Calculated properties

Formula & Space group & System & Theory & ΔHf [eV/atom] \\
\hline
ZrAuGe & P6̄m2 & - & rev-vdW-DF2 & -0.5 \\
ZnSc₃Zr₅N₈ & R3m & spin polarisation off & r2SCAN & -1.5 \\
AgBiF₄ & P4/mmm & - & r2SCAN & -2.1 \\
AgHgF₃ & Pm3̄m & - & SCAN & -1.1 \\
Y₃Co₂Ga & P4/mmm & - & r2SCAN & -0.3 \\
Li₅MnCl₈ & Cmmm & - & r2SCAN+U & -1.8 \\
Hf₄C₃Se & Cmmm & - & PBEsol & -0.9 \\
Zr2Cu2Zn & P4/mbm & - & r2SCAN & -0.2 \\
Ta₃Pt₂N & P4₁32 & - & r2SCAN & -0.9 \\
Pd5Te & Cmmm & - & r2SCAN & -0.2 \\
Rb₂LiInH₆ & Fm3̄m & - & r2SCAN & -0.2 \\
C₆H₈ClN₃O₂ & P2₁/c & - & r2SCAN+rVV10 & -0.1 \\